amorphous Ge-Se-As-Te (25 at.% Se, 20 at.% As and 19 at.% Te, balance Ge) | r2SCAN+rVV10 (remark: a learned potential made the glass) | constant-volume specific heat (harmonic approximation, 500 K): 0.288 kJ/(kg K) | constant-volume specific heat (harmonic approximation, 600 K): 0.289 kJ/(kg K)
amorphous Al61Zr39 oxide | r2SCAN+rVV10 (remark: a learned potential made the glass) | constant-volume specific heat (harmonic approximation, 100 K): 0.192 kJ/(kg K) | constant-volume specific heat (harmonic approximation, 150 K): 0.323 kJ/(kg K) | constant-volume specific heat (harmonic approximation, 200 K): 0.434 kJ/(kg K) | constant-volume specific heat (harmonic approximation, 250 K): 0.521 kJ/(kg K) | constant-volume specific heat (harmonic approximation, 300 K): 0.588 kJ/(kg K) | constant-volume specific heat (harmonic approximation, 400 K): 0.677 kJ/(kg K)
amorphous Pb10Te90 oxide | r2SCAN+rVV10 (remark: a learned potential made the glass) | constant-volume specific heat (harmonic approximation, 500 K): 0.396 kJ/(kg K) | constant-volume specific heat (harmonic approximation, 600 K): 0.407 kJ/(kg K)
amorphous HfSiON (22.4 at.% Hf, 13.8 at.% Si, 46.6 at.% O and 17.2 at.% N) | r2SCAN+rVV10 (remark: a learned potential made the glass) | constant-volume specific heat (harmonic approximation, 100 K): 0.126 kJ/(kg K) | constant-volume specific heat (harmonic approximation, 150 K): 0.190 kJ/(kg K) | constant-volume specific heat (harmonic approximation, 200 K): 0.243 kJ/(kg K) | constant-volume specific heat (harmonic approximation, 250 K): 0.285 kJ/(kg K) | constant-volume specific heat (harmonic approximation, 300 K): 0.318 kJ/(kg K) | constant-volume specific heat (harmonic approximation, 400 K): 0.364 kJ/(kg K)